{"formula": "ZnAu2F8", "sg": "P21/c", "case": "self-trapped hole", "xc": "r²SCAN", "trapping energy [eV]": 0.55, "trap level above the valence band edge [eV]": 1.52, "lattice distortion energy [eV]": 0.97, "hopping activation energy Ea [eV]": 0.14}
{"formula": "Ba2Mg5In3", "sg": "P-4m2", "xc": "r²SCAN", "ε″ (interband, 3 eV)": 11, "ε″ (interband, 5 eV)": 2.6}